Task: estimate the HSE06 result for Al on Si's site in BaBe2Si2O7 (Pmn21).
Answer: transition level above valence band (+1/0) 0.70 eV, transition level below conduction band (+1/0) 6.93 eV, transition level above valence band (0/-1) 1.35 eV and transition level below conduction band (0/-1) 6.29 eV

Task: estimate the r2SCAN result for spinel tin nitride (Fd-3m).
Answer: bulk modulus 187 GPa
Experimentally, it has a bulk modulus of 149 GPa (γ, spinel, equation of state).